[r2SCAN+rVV10 with HSE06 band edges] vertical PtTe₂/Bi₂Te₃ heterostructure of monolayers (remark: unreliable, as it has next to no gap): CBO (top layer − the bottom layer) = 1.03 eV
[r2SCAN+rVV10 with HSE06 band edges] vertical PtSeS/PdSe₂ heterostructure of monolayers: CBO (top layer − the bottom layer) = -0.726 eV